Computed values

According to r²SCAN, Cu4Au3Ga (Immm) has a nearest-neighbour Cu–Cu distance of 2.54 angstrom, a distance between the nearest copper and gold atoms of 2.64 angstrom and a distance between the nearest gold and gallium atoms of 2.69 angstrom.
At the r²SCAN level, Pb2Y2ZnW2O12 (R-3) (+0.5% biaxial strain in the (0001) plane) shows a m_e* of 1.84 m₀.
According to r2SCAN with HSE06 band edges, Al on S's site in MgAl2S4 (Pnma) (site 4c at 0.07 0.25 0.77) (remark: further charges may be stable) has a charge-state transition level (+3/+2) referenced to the VBM of 1.86 eV, a charge-state transition level (+3/+2) under the CBM of 2.20 eV, a charge-state transition level (+2/+1) referenced to the VBM of 2.07 eV, a charge-state transition level (+2/+1) under the CBM of 1.99 eV, a charge-state transition level (+1/0) referenced to the VBM of 2.87 eV and a charge-state transition level (+1/0) under the CBM of 1.19 eV.
At the r²SCAN level, Cu₃RuCa₂Ge₄ (P4̄m2) shows a DOS at E_F of 0.49 per eV per atom.
According to r²SCAN, Mg₂Y₃La (P4/mmm) has an E_f of -0.1 eV atom⁻¹.
According to r2SCAN+rVV10, Y₂CaTe₄ (Imma) (remark: without LO-TO splitting) has a top zone-centre optical mode of 206 cm-1.
At the r2SCAN+rVV10 level, LiPuCl6 (P-31m) shows a conduction-band effective mass parallel to the ab plane of 17 m₀ and a m_e* along c of 20 m₀.
According to r2SCAN+rVV10, amorphous Si35Ba33Al32 oxynitride with 24% N (remark: a learned potential made the glass) has a vibrational specific heat (harmonic, T = 100 K) of 0.202 kJ/(kg K), a vibrational specific heat (harmonic, T = 150 K) of 0.290 kJ/(kg K), a vibrational specific heat (harmonic, T = 200 K) of 0.363 kJ/(kg K), a vibrational specific heat (harmonic, T = 250 K) of 0.422 kJ/(kg K), a vibrational specific heat (harmonic, T = 300 K) of 0.470 kJ/(kg K) and a vibrational specific heat (harmonic, T = 400 K) of 0.538 kJ/(kg K).